compound	symmetry	case	theory	remark	E_form [eV]
AuMn	Pm-3m	neutral Mn-on-Au antisite, 32-atom cell, Mn-rich	r²SCAN	doubtful: it includes the strain energy of another functional's geometry	0.25
hexagonal ordered W0.5Mo0.5Se2	P-6m2	neutral Mo-on-W antisite (Mo_W), 24-atom cell, from the pure elements	TPSS	doubtful: it includes the strain energy of another functional's geometry	-0.41
rutile zinc fluoride	P42/mnm	neutral F vacancy (V_F), 24-atom cell, F-rich	r2SCAN+D3(BJ)	doubtful: it includes the strain energy of another functional's geometry	5.98
trigonal In3P2Sb	P3m1	neutral P-on-Sb antisite (P_Sb), 24-atom cell, from the pure elements	PBEsol	-	-0.43
rhombohedral tantalum disulfide	R-3m	neutral S vacancy (V_S) (site 1 of 2), 24-atom cell, S-rich	vdW-DF-C09	doubtful: it includes the strain energy of another functional's geometry	3.70
monoclinic ordered Ge0.5Si2.5N4	Pm	neutral Ge-on-Si antisite (Ge_Si) (site 2 of 5), 28-atom cell, from the pure elements	PET-OMat-S (machine-learned potential)	-	2.67
rhombohedral AuMg5	R32	neutral Au-on-Mg antisite (Au_Mg) (next to 3 Au and 9 Mg), 24-atom cell, Mg-rich	LDA	doubtful: it includes the strain energy of another functional's geometry	0.19
LiAgTa2O6	R3	neutral Ta-on-Ag antisite, 40-atom cell, from the pure elements	PET-OMat-S (machine-learned potential)	-	-0.32
stannite-type copper cadmium tin sulfide	-	neutral Cu vacancy (V_Cu), 32-atom cell, from the pure elements	MACE-MPA-0+D3(BJ) (machine-learned potential)	-	0.60
delafossite cuprous ferrite	R-3m	neutral O vacancy (V_O), O-rich	r2SCAN+U	-	4.54
face-centered cubic titanium	-	neutral H interstitial (H_i), 27-atom cell, from the pure elements	LDA	doubtful: it includes the strain energy of another functional's geometry	-1.13
tetragonal ordered MgGe0.5Si0.5N2	I-4	neutral Si vacancy (V_Si), 40-atom cell, from the pure elements	r²SCAN	-	11.28
trigonal GaRhTh	P31m	neutral Th-on-Rh antisite (Th_Rh) (next to 3 Ga and 6 Th), 27-atom cell, from the pure elements	PBEsol	-	4.34
SnMgTiTe4	-	neutral Sn-on-Mg antisite in a sheet, 28-atom cell, from the pure elements	SevenNet-0 (machine-learned potential)	-	0.46
Al2PAs	R3m	neutral As-on-P antisite, 28-atom cell, from the pure elements	SevenNet-l3i5 (machine-learned potential)	-	0.26
monoclinic ordered Ga0.5Al0.5N	Cm	neutral Al vacancy (V_Al) (site 1 of 2), under -3.6% of biaxial strain in the (100) plane ({0001} on the underlying hexagonal axes), 32-atom cell, from the pure elements	MACE-MPA-0 (machine-learned potential)	-	8.61